Computed values

GGA-PBEsol predicts that a neutral Hf vacancy (site 3 of 3) in Hf5Co4Pd in P4/mmm (40-atom cell, from the pure elements) has a defect formation enthalpy ΔH_f of 2.27 eV.
PET-MAD-S 1.6 (machine-learned potential) predicts that the Nᵢ⁰ defect in TaPt₉Ga₂ in #123 (24-atom simulation cell, with respect to the elemental phases) has a defect formation enthalpy ΔH_f of 2.98 eV.
r2SCAN+SOC gives a neutral Zr vacancy (next to 6 N) in Zr4NbCN4 in R-3m (30-atom cell, from the pure elements) (remark: doubtful: it includes the strain energy of another functional's geometry) a defect formation enthalpy ΔH_f of 2.74 eV.
r²SCAN predicts that a neutral W vacancy in wolframite-type MgWO4 in P2/c (W-rich) has a defect formation enthalpy ΔH_f of 14.23 eV.
r²SCAN gives the V_Ba⁰ defect in ThCr2Si2-type BaRu₂As₂ (Ba-rich) a defect formation enthalpy ΔH_f of 3.30 eV.
r²SCAN gives the Sn_Ta⁰ defect in TaFe₂Sn in #225 (32-atom simulation cell, with respect to the elemental phases) (remark: not the ground state) a defect formation enthalpy ΔH_f of 1.77 eV.
r2SCAN+rVV10 gives the V_Si⁰ defect in Ag₂MgSiTe₄ in #121 (Si-rich) a defect formation enthalpy ΔH_f of 2.55 eV.
r²SCAN predicts that a neutral C vacancy in Mo2GaC MAX phase in P63/mmc (C-rich) has a defect formation enthalpy ΔH_f of 0.18 eV.
PET-MAD-S 1.6 (machine-learned potential) predicts that the V_Al⁰ defect in W₅AlN₆ in #156 (48-atom simulation cell, with respect to the elemental phases) has a defect formation enthalpy ΔH_f of 4.35 eV.
r²SCAN gives the As_Al⁰ defect in ordered In₀.₇₅Al₀.₂₅As₀.₅Sb₀.₅ in #42 (32-atom simulation cell, with respect to the elemental phases) a defect formation enthalpy ΔH_f of 2.01 eV.
r²SCAN predicts that the V_O⁰ defect in BaSr₂MgSi₂O₈ in #164 (2d position, fractional coordinates 1/3, 2/3, 1.0, oxygen-rich environment) has a defect formation enthalpy ΔH_f of 5.94 eV.
vdW-DF predicts that the Nᵢ⁰ defect in ordered Zr₀.₅Ti₀.₅Te₂ in #10 (48-atom simulation cell, with respect to the elemental phases) (remark: doubtful: it includes the strain energy of another functional's geometry) has a defect formation enthalpy ΔH_f of 0.17 eV.
r²SCAN predicts that the V_O⁰ defect in scheelite-type calcium molybdate in #88 (O-rich) has a defect formation enthalpy ΔH_f of 5.37 eV.
GGA-PBEsol gives the V_Sc⁰ defect (site 2 of 3) in Sc₅Sb₄Bi in #71 (30-atom simulation cell, with respect to the elemental phases) a defect formation enthalpy ΔH_f of 3.80 eV.
PET-MAD-S 1.6 (machine-learned potential) gives a neutral Ir vacancy (10-fold site) in TiIrGe in P-62c (36-atom cell, from the pure elements) a defect formation enthalpy ΔH_f of 2.72 eV.
GGA-PBEsol predicts that a neutral Cu-on-Mn antisite in Ti4MnCu in P4/mmm (24-atom cell, from the pure elements) has a defect formation enthalpy ΔH_f of 0.06 eV.
N12 gives the V_S⁰ defect (next to 5 Sn and 1 Sr) in SrSnS₂ in #31 (32-atom simulation cell, with respect to the elemental phases) a defect formation enthalpy ΔH_f of 2.25 eV.
r2SCAN+D3(BJ)-ATM+SOC gives the V_Ca⁰ defect (20-fold site) in Ca₃Ag₂Al₇ in #166 (48-atom simulation cell, with respect to the elemental phases) a defect formation enthalpy ΔH_f of 3.16 eV.
PET-MAD-S 1.6 (machine-learned potential) gives the Inᵢ⁰ defect in Ag₆InSb in #123 (32-atom simulation cell, with respect to the elemental phases) a defect formation enthalpy ΔH_f of 2.11 eV.
r²SCAN gives the V_Al⁰ defect in zinc aluminate spinel (Al-rich) a defect formation enthalpy ΔH_f of 12.81 eV.
r2SCAN+SOC gives the V_Sr⁰ defect in SrCu₄As₂ in #136 (28-atom simulation cell, with respect to the elemental phases) (remark: doubtful: it includes the strain energy of another functional's geometry) a defect formation enthalpy ΔH_f of 3.43 eV.
AM05 predicts that the Si_Ge⁰ defect (site 6 of 7) in ordered Ge₀.₈₇₅Si₀.₁₂₅ in #6 (supercell of 32 atoms, under silicon-rich conditions) (remark: doubtful: it includes the strain energy of another functional's geometry) has a defect formation enthalpy ΔH_f of 0.05 eV.
PET-OMAD-S (machine-learned potential) gives a neutral Zr vacancy in Al4Hf2ZrC6 in R-3m (52-atom cell, from the pure elements) a defect formation enthalpy ΔH_f of 9.11 eV.
GGA-PBEsol predicts that the Ti_Cu⁰ defect (4-fold site) in Ti₃Cu₃S₈ in #166 (28-atom simulation cell, with respect to the elemental phases) has a defect formation enthalpy ΔH_f of -1.65 eV.